Calculated properties

- triclinic RbCoRuF6 (space group No. 2): r2SCAN+U electron density of states mass 24 m_e, effective density of conduction states at 300 K 2.9e+21 per cm³, distance to the next conduction band of its spin 0.00 eV, distance to the conduction bottom of the other spin 0.98 eV, hole mass 5.9 m_e, hole density of states mass 5.7 m_e